First-principles data

We ran DFT (r2SCAN) on Ca2AcNbN4 in Pmn21 and found that its hole mass (along a) is 0.86 m_e, its hole mass (along c) is 2.9 m_e and its hole mass (along b) is 6.7 m_e. We ran r2SCAN+rVV10 on Cs2NbCl4F2 in C2/m and found that its hole mass (along b) is 33 m_e and its hole mass (along a) is 46 m_e. We ran r2SCAN+rVV10 on NaTlGa2Te4 in I422 and found that its hole mass (in the ab plane) is 0.53 m_e and its hole mass (along c) is 1.2 m_e. We ran r2SCAN+rVV10 on NdYBr5 in P21/m and found that its hole mass (along b) is 1.9 m_e and its hole mass (along c) is 42 m_e. When MnP2O7 in P-1 is calculated with r2SCAN+U, the hole mass (at 9° from [011]) is 3.3 m_e and the hole mass (at 13° from the normal to the bc plane) is 6.9 m_e. We ran DFT (r2SCAN) on K3Nb3O6(BO3)2 in P31m and found that its hole mass (in the ab plane) is 6.8 m_e and its hole mass (along c) is 13 m_e. We ran r2SCAN+rVV10 on BaScSe3 in C2/m and found that its hole mass (along b) is 0.63 m_e, its hole mass (at 2° from c) is 0.88 m_e and its hole mass (at 2° from the normal to the bc plane) is 10 m_e. When RbTl2MgF5 in Immm is calculated with DFT (r2SCAN), the hole mass (along a) is 3.2 m_e, the hole mass (along c) is 3.5 m_e and the hole mass (along b) is 10 m_e. We ran DFT (r2SCAN) on TlPm(SeO4)2 in C2/m and found that its hole mass (at 19° from [10−1]) is 1.6 m_e, its hole mass (along b) is 3.2 m_e and its hole mass (at 16° from [101]) is 6.0 m_e. We ran r2SCAN+rVV10 on C18H16F4N2 in P-1 and found that its hole mass (at 15° from the normal to the ab plane) is 2.6 m_e, its hole mass (at 19° from a) is 9.4 m_e and its hole mass (at 20° from [110]) is 24 m_e. We ran DFT (r2SCAN) on Ca7GeN6 in Pbcn and found that its hole mass (along a) is 1.8 m_e, its hole mass (along c) is 7.1 m_e and its hole mass (along b) is 11 m_e. We ran r2SCAN+U on SrCoF6 in C2/m and found that its hole mass (along b) is 4.6 m_e, its hole mass (at 24° from a) is 5.8 m_e and its hole mass (at 24° from the normal to the ab plane) is 20 m_e.